Simulation summary

## TaW2Mo2 (C2/m)
PET-OMat-S (machine-learned potential) results
unit cell volume (Z = 2): 163.6 Å³

## SrSc2TiO6 (R32)
rigid-ion Morse (force field) results
unit cell volume (hexagonal axes): 383.2 Å³
number of formula units Z: 3

## ThPt2 (I4/mmm)
DFT-PBEsol results
unit cell volume: 245.8 Å³
number of atoms in the cell: 12
volume per atom: 20.49 Å³

## CaYCuSe3 (Cmcm)
DFT-PBEsol results
unit cell volume: 535.8 Å³
number of atoms in the cell: 24

## In2TiZnN (P4/mmm)
DFT-PBEsol results
unit cell volume: 86.94 Å³
number of atoms in the cell: 5

## YAg2Ga2 (I4/mmm)
DFT (r2SCAN) results
unit cell volume: 195.5 Å³
number of formula units Z: 2

## Ba2CuPdO4 (P2_1/m)
DFT (r2SCAN) results
unit cell volume (16 atoms): 270.1 Å³
volume per atom: 16.88 Å³

## CaLaCo2O6 (Fm-3m)
MACE-MPA-0 (machine-learned potential) results
unit cell volume (Z = 4): 451.0 Å³

## Cs2PbO2 (P-1)
r2SCAN+rVV10 results
unit cell volume: 555.0 Å³
number of formula units Z: 4

## InBiNF (P3m1)
PBE+D3(BJ) results
unit cell volume (Z = 1): 77.35 Å³

## TiMn2B6 (R-3m)
r2SCAN+rVV10 results
remark: doubtful
unit cell volume (hexagonal axes, 27 atoms): 222.6 Å³

## K5SiN3 (P-4m2)
DFT (r2SCAN) results
unit cell volume (72 atoms): 3236 Å³

## CaF2-type CoSi2
DFT-PBE results
unit cell volume (Z = 4): 155.2 Å³

## layered LiCrO2 (R-3m)
r2SCANh results
unit cell volume (hexagonal axes, Z = 3): 103.7 Å³
volume per atom: 8.640 Å³

## CdGeAs4P2 (P-6m2)
PET-OMAD-S (machine-learned potential) results
unit cell volume (8 atoms): 150.9 Å³
volume per atom: 18.86 Å³

## Sn2Si2SSe7 (P1)
DFT (r2SCAN) results
unit cell volume (12 atoms): 348.8 Å³
volume per atom: 29.07 Å³